Calculated properties

[DFT (r2SCAN)] CaLa2F8 (C2/m): bulk modulus = 88 GPa
[DFT (r2SCAN)] rhombohedral Sr7Sn(BO3)6 (R-3): bulk modulus = 69 GPa
[DFT (r2SCAN)] cubic Ca3Ni6Ge2 (Im-3m): bulk modulus = 95 GPa
[DFT (r2SCAN)] orthorhombic NiInGa2 (Cmcm): bulk modulus = 98 GPa
[r2SCAN+U] trigonal Cu2ScCrO4 (P-3m1): bulk modulus = 161 GPa
[DFT (r2SCAN)] GdEr4Al15 (R-3m): bulk modulus = 82 GPa
[DFT (r2SCAN)] rhombohedral Mg4Ni5Sn6 (R3m): bulk modulus = 89 GPa
[DFT (r2SCAN)] trigonal HfFe2P2 (P-3m1): bulk modulus = 129 GPa
[DFT (PBEsol)] tetragonal Zr4IrGa (P4/mcc): bulk modulus = 128 GPa
[MACE-MPA-0 (machine-learned potential)] trigonal ordered LiNbSe1.5S0.5 (P3m1): bulk modulus = 69 GPa
[hybrid DFT (HSE06)] tetragonal Pt2AuZn (P4/mmm): bulk modulus = 193 GPa
[DFT (r2SCAN)] Y2In (P63/mmc): bulk modulus = 57 GPa
[DFT (r2SCAN)] orthorhombic Rh2SnBi (Pmc21): bulk modulus = 128 GPa
[DFT (r2SCAN)] ScCo3P2 (C2/m): bulk modulus = 207 GPa
[r2SCAN+U] rhombohedral TiVO3 (R-3): bulk modulus = 190 GPa
[DFT (r2SCAN)] hexagonal Ti4C3S (P63/mmc): bulk modulus = 219 GPa
[r2SCAN+rVV10] Y5BiSe4 (C2/m): bulk modulus = 79 GPa
[PET-OMAD-S (machine-learned potential)] tetragonal MoNiSi2 (P4/nmm): bulk modulus = 197 GPa
[rigid-ion Morse (force field)] rhombohedral MgAl2GeO6 (R3): bulk modulus = 229 GPa
[DFT (r2SCAN)] tetragonal RhCu12Ga3 (P4/mmm): bulk modulus = 161 GPa
[DFT (PBEsol)] Ba2SrTaO6 (C2/m): bulk modulus = 101 GPa
[r2SCAN+U] rhombohedral ZnMnO2 (R-3m): bulk modulus = 176 GPa
[DFT (PBEsol)] Sc17CO6N10 (C2/m): bulk modulus = 203 GPa
[PET-OMAD-S (machine-learned potential)] Ca3MgSe4 (Pm-3m): bulk modulus = 54 GPa